Task: estimate the DFT (r2SCAN) result for Rh3PtB (No. 12).
Answer: principal EFG component Vzz at the B site -0.05 ×10²¹ V/m², absolute value of eQV_zz/h at the boron nucleus 0.048 MHz and highest B NQR frequency 0.024 MHz

Q: What does DFT (r2SCAN) give for Ti10NiSb5 (No. 97)?
A: The principal EFG component Vzz at the Ni site is 3.86 ×10²¹ V/m², the asymmetry parameter of the electric field gradient at Ni is 0.00, the absolute value of eQV_zz/h at the nickel nucleus is 15.1 MHz and the highest Ni NQR frequency is 7.57 MHz.